At the RPBE level, L12 NbCo3 shows a conventional cell volume of 49.06 Å³, a number of atoms in the cell of 4 and a volume per atom of 12.26 Å³. At the DFT-r2SCAN level, Li2PdPt (space group P-3m1) shows a cell volume V (4 atoms) of 54.48 Å³. According to DFT-r2SCAN, tetragonal BaIn2O2 (space group #141) has a volume of the conventional unit cell of 471.0 Å³, a number of formula units Z of 4 and a volume per atom of 23.55 Å³. At the MACE-MPA-0 (machine-learned potential) level, tetragonal MgCd2HgTe4 (space group #111) shows a conventional cell volume of 291.2 Å³, a number of formula units Z of 1 and a volume per atom of 36.40 Å³. At the DFT-PBE level, monoclinic KBaVSe4 (space group #11) shows a unit cell volume (14 atoms) of 461.3 Å³ and a volume per atom of 32.95 Å³. At the DFT-r2SCAN level, K3Na2AlGe2S8 (space group P1) shows a unit-cell volume of 447.2 Å³ and a number of atoms in the cell of 16. At the PET-OMAD-S (machine-learned potential) level, trigonal In5GaN6 (space group #157) shows a conventional cell volume of 177.1 Å³ and a number of formula units Z of 1. According to LAK, SrS2O (space group Aea2) has a conventional cell volume (16 atoms) of 376.3 Å³ and a volume per atom of 23.52 Å³. At the r2SCAN+rVV10 level, K4LaAc3Te8 (space group R-3m) shows a unit cell volume (hexagonal axes) of 1928 Å³ and a number of formula units Z of 3. According to r2SCAN+rVV10, Rb2NaBAs2 (space group C2/m) has a volume of the unit cell (Z = 4) of 738.2 Å³. At the r2SCAN-L level, Au2AgGa (space group I4/mmm) shows a conventional cell volume (Z = 2) of 141.1 Å³ and a volume per atom of 17.63 Å³. At the BEEF-vdW level, PtGe3S4Se2Te2 (space group P1) shows a conventional cell volume (Z = 1) of 295.6 Å³. At the DFT-HSE06 level, monoclinic Nd5Al3Ti3O18 (space group #12) shows a unit cell volume (116 atoms) of 1314 Å³ and a volume per atom of 11.33 Å³. At the DFT-PBEsol level, tetragonal FeNi3 (space group #139) shows a volume of the conventional unit cell of 84.76 Å³ and a number of formula units Z of 2. At the DFT (LDA) level, trigonal Cu2GaAl2 (space group #164) shows a volume of the unit cell of 70.71 Å³ and a number of formula units Z of 1. At the DFT-r2SCAN level, orthorhombic ScSn5 (space group #65) shows a volume of the unit cell (12 atoms) of 307.4 Å³. According to MACE-MPA-0 (machine-learned potential), rhombohedral ordered Ba1.5Sr1.5Sn0.5Ge0.5O (space group #166) has a unit cell volume (hexagonal axes, 30 atoms) of 885.9 Å³. According to DFT (LDA), MnAs2 (space group Pnnm) has a unit cell volume of 90.07 Å³ and a number of atoms in the cell of 6. At the PET-OMat-S (machine-learned potential) level, orthorhombic Pb2Cd6Se4Te3S (space group #42) shows a unit cell volume of 2191 Å³, a number of formula units Z of 4 and a volume per atom of 34.24 Å³. At the MACE-MPA-0 (machine-learned potential) level, rhombohedral Co3NiSi8 (space group #166) shows a cell volume (hexagonal axes, Z = 3) of 469.9 Å³. At the DFT-r2SCAN level, Ca3Mg2 (space group P4/mbm) shows a volume of the unit cell (10 atoms) of 349.8 Å³ and a volume per atom of 34.98 Å³. At the PET-MAD-S 1.6 (machine-learned potential) level, hexagonal Ti2VC2Si (space group #187) shows a cell volume V (Z = 2) of 137.6 Å³. According to DFT-r2SCAN, cubic barium oxide (BaO) (space group #216) has a volume of the conventional unit cell of 208.0 Å³ and a number of atoms in the cell of 8. According to PET-OMat-S (machine-learned potential), tetragonal WRuPtNi (space group #119) has a volume of the unit cell of 112.2 Å³, a number of formula units Z of 2 and a volume per atom of 14.02 Å³. At the r2SCAN+rVV10 level, tetragonal LaPdBi2 (space group #129) shows a cell volume V (8 atoms) of 216.7 Å³ and a volume per atom of 27.09 Å³. According to DFT-PBE, WPtS2Te2 (space group Cm) has a cell volume V (24 atoms) of 570.8 Å³. According to DFT-PBEsol, tetragonal ScPd5As (space group #123) has a cell volume (7 atoms) of 109.6 Å³. According to DFT-r2SCAN, monoclinic Ca2Pd2O5 (space group #6) has a cell volume V (Z = 8) of 896.4 Å³. At the DFT-PBEsol level, tetragonal Zr2PdCu3In2 (space group #115) shows a conventional cell volume of 130.9 Å³ and a number of formula units Z of 1. At the DFT-r2SCAN level, Rb4H3Cl (space group Pm-3m) shows a cell volume V of 248.3 Å³, a number of formula units Z of 1 and a volume per atom of 31.04 Å³. According to SevenNet-0+D3(BJ) (machine-learned potential), tetragonal ordered PbZr0.5Ti0.5O3 (space group #123) has a volume of the conventional unit cell (10 atoms) of 135.6 Å³. According to r2SCAN+rVV10, tetragonal K2HgSiTe4 (space group #121) has a unit cell volume (Z = 2) of 520.2 Å³.